DFT results

## cubic B3GaN4 (P-43m, no. 215)
MACE-MPA-0+D3(BJ) (machine-learned potential) results
unit cell volume (Z = 1): 56.47 Å³

## orthorhombic N3ScV2 (Immm, no. 71)
rSCAN results
unit cell volume (Z = 2): 113.2 Å³
volume per atom: 9.431 Å³

## BiCuSb14Te24 (Cm)
r²SCAN+rVV10 results
unit cell volume: 2592 Å³
number of atoms in the cell: 80
volume per atom: 32.40 Å³

## B2 AlSc (Pm-3m, no. 221)
DFT-LDA results
unit cell volume (2 atoms): 36.12 Å³
volume per atom: 18.06 Å³